Computed values

r²SCAN+rVV10 predicts that C₁₆H₂₀Mo₆N₆NiO₂₂ in P1̄, #2 has a volume of 10.2 Å³/atom.
r²SCAN with HSE06 band edges predicts that the Hᵢ defect in CaY₂O₄ in Cmcm, #63 (in the growth that favours it most) has a formation energy with Fermi level in mid gap of 0.18 eV.
r²SCAN+U gives BaPrMn₂O₆ in P4/mmm, #123 a plasma frequency of 3.54 eV, a rms Fermi velocity of 7.82 ×10⁵ m/s, a resistivity times mean free path of 30.6 ×10⁻¹⁶ Ω m², a lowest plasma frequency of 3.53 eV, a highest plasma frequency of 3.57 eV and a resistivity times mean free path along best axis of 30.4 ×10⁻¹⁶ Ω m².
r²SCAN+rVV10 gives Sr₅Sn₂Bi₂ in Cmce, #64 a mean Bader charge (Sr) of 1.36 e, a mean Bader charge (Sn) of -1.47 e and a mean Bader charge (Bi) of -1.92 e.
r²SCAN predicts that YNiP₂ in I4̄m2, #119 has a shear modulus of 85.9 GPa, a Young's modulus of 211 GPa, a Poisson ratio of 0.23, a density of 5.25 g/cm³, a hydrostatic bulk modulus of 128 GPa and a universal anisotropy index of 0.13.
r²SCAN predicts that MnNi₄Ga in C2/m, #12 has a volume of 11.3 Å³/atom.
r²SCAN gives Rb₂SbO(OH)₅ in P1̄, #2 a hole mass (at 2° from a) of 6.0 m_e.
r²SCAN predicts that Y8CAs4S3 in R-3m has a mean interband ε2 from 800 to 2500 nm of 3.7.
r²SCAN predicts that ScRu₂ in P6₃/mmc, #194 has a mean Bader basin volume (Sc) of 10.7 Å³ and a mean Bader basin volume (Ru) of 18.8 Å³.
r²SCAN+rVV10 predicts that Zn2MnTe3 in Cc has an elastic constant (C46) of -6.4 GPa.
r²SCAN predicts that MgAgAs-type ScAuSn (100) (remark: may be polar) has a surface energy of 1.52 J/m2.
HSE06 predicts that Lu₄SnC₂Sb in P6̄m2, #187 has a calculated band gap of 0.00 eV.